compound & space group & theory & ρ (I ∥ a) at room temperature [micro-ohm cm] & electrical resistivity along the c axis at room temperature [micro-ohm cm] \\
\hline
hexagonal C1 Sb1 Zr2 & P6$_3$/mmc, no. 194 & r2SCAN & 25 & 35 \\
trigonal Al2 C2 Ta1 Ti3 & P3m1, no. 156 & PBEsol + SOC & 16 & 47 \\
rhombohedral Ir3 V1 Y2 & R-3m, no. 166 & PBEsol + SOC & 30 & 17 \\
ThRhSi3 & I4mm & r2SCAN & 26 & 56 \\
hexagonal Al9 Co2 Sr1 & P6/mmm, no. 191 & r2SCAN & 16 & 8.1 \\
tetragonal Cu2 Ni1 Zn1 & P4/mmm, no. 123 & r2SCAN & 3.3 & 7.3 \\
hexagonal Ag1 B1 Ca1 Ni3 & P6/mmm, no. 191 & r2SCAN & 22 & 6.0 \\
hexagonal Hg2 Th1 & P6$_3$/mmc, no. 194 & PBEsol + SOC & 64 & 110 \\
MnZn2 & I41/amd & PBEsol & 15 & 80 \\
hexagonal Au1 In3 Ir2 Y3 & P-62m, no. 189 & PBEsol + SOC & 95 & 28 \\